When Ba2AgZn3Sb4 (P-4m2) is calculated with r2SCAN+rVV10, the Sb 5s electron count per atom (filled states) is 1.8, the barycentre of the filled part of the Sb 5s band referenced to the Fermi energy is -9.71 eV, the Sb 5p electron count per atom (filled states) is 4.4 and the barycentre of the filled part of the Sb 5p band referenced to the Fermi energy is -3.05 eV. We ran HSE06+BSE on TeSO4 (C2/c) and found that its binding energy Eb of the lowest-energy direct exciton is 2.574 eV and its spectral position of the lowest-energy bright exciton is 1.468 eV. We ran r2SCAN meta-GGA on Au5Al (C2/m) and found that its ε2^inter(0.5 eV) is 69, its ε2^inter(0.75 eV) is 50, its ε2^inter(1 eV) is 37, its ε2^inter(1.25 eV) is 23, its ε2^inter(1.5 eV) is 15 and its ε2^inter(2 eV) is 8.5. When C16H12ClN3S (P-1) is calculated with r2SCAN+rVV10, the absolute value of eQV_zz/h at the chlorine nucleus is 67.9 MHz and the frequency of the uppermost Cl NQR line is 34.1 MHz.